{"formula": "PdGeTeS₂", "sg": "C2/m", "xc": "r2SCAN+rVV10", "specific heat cv at 298 K [J g⁻¹ K⁻¹]": 0.307}
{"formula": "orthorhombic ZrO₂(210)/tetragonal CuGaS₂(101) interface", "xc": "r2SCAN+rVV10", "work of separation [J/m2]": 0.99, "shortest film–substrate distance [Å]": 1.92, "dipole potential step across the interface [eV]": -1.65}
{"formula": "Sr₄HfP₄", "sg": "P4̄3n", "xc": "r2SCAN+rVV10", "distance between the nearest hafnium and phosphorus atoms [Å]": 2.47, "distance between the nearest strontium and phosphorus atoms [Å]": 3.05}
{"formula": "Mn2Rh4SnGe", "sg": "P4/mmm", "xc": "DFT (r2SCAN)", "shear modulus [GPa]": 70, "Young modulus [GPa]": 188}
{"formula": "arsenic selenide", "sg": "Pnma", "case": "N-for-Se substitution, 4c site (0.21, 0.25, 0.31), most favorable growth conditions for this defect", "xc": "r2SCAN+rVV10 with HSE06 band edges", "remark": "further charges may be stable; The perfect crystal gains by a distortion that a defect or a carrier set off in another calculation, so it is probably unstable at 0 K, and these numbers are for the undistorted form", "formation energy in the +1 charge state with the Fermi level at the valence band maximum [eV]": 2.87, "formation energy in the -1 charge state with the Fermi level at the valence band maximum [eV]": 3.02}
{"formula": "BaSrMg2Si2", "sg": "P4mm", "xc": "MN15-L", "power reflection coefficient at 589 nm [%]": 48.25, "RI at 589 nm": 3.961, "extinction coefficient at 589 nm": 2.450, "RI at 193 nm": 0.881, "extinction coefficient at 193 nm": 1.677}
{"formula": "tetragonal CuBSe₂(110)/monoclinic Ga₂O₃(100) heterojunction", "xc": "r2SCAN+rVV10 with HSE06 band edges", "valence-band offset (film minus the substrate) [eV]": 2.64, "conduction-band offset (film minus the substrate) [eV]": 0.813}
{"formula": "Sc₅Co₄Pt", "sg": "P4/mmm", "xc": "DFT (r2SCAN)", "g(EF) [per eV per atom]": 0.35}
{"formula": "NbVPd", "sg": "P1̄", "xc": "DFT (r2SCAN)", "magnitude of the V quadrupole coupling constant [MHz]": 2.47, "maximum vanadium nuclear quadrupole resonance (NQR) frequency [MHz]": 0.520, "electric field gradient Vzz at Pd [×10²¹ V/m²]": -3.09, "EFG asymmetry parameter η at the Pd site": 0.87, "magnitude of the Pd quadrupole coupling constant [MHz]": 49.3, "maximum palladium nuclear quadrupole resonance (NQR) frequency [MHz]": 13.3}
{"formula": "Cs₂Te₃", "sg": "Cmc2₁", "xc": "r2SCAN with spin–orbit coupling", "remark": "The undoped crystal's own electrons and holes change the coefficient by 10 μV/K or more up to 10¹⁸ per cm³ at 600 K and up to 10¹⁹ at 900 K, and the second set's often at heavier doping and lower temperature too. Those values, of which some even have their sign reversed, hang on the gap, and on giving electrons and holes the same relaxation time. r2SCAN usually makes a gap too narrow. HSE06 gives these bands a gap of 1.08 eV", "intrinsic thermopower at 600 K [uV/K]": -468, "intrinsic thermopower at 900 K [uV/K]": -352}
{"formula": "La₃AgAu₃", "sg": "Imm2", "xc": "DFT (r2SCAN)", "reflectance at 450 nm [%]": 46, "reflectance at 550 nm [%]": 52, "reflectance at 633 nm [%]": 62, "reflectance at 650 nm [%]": 63}
{"formula": "La₇TcBr₁₂", "sg": "R3̄", "xc": "r2SCAN+rVV10", "cell volume per atom [Å³/atom]": 35}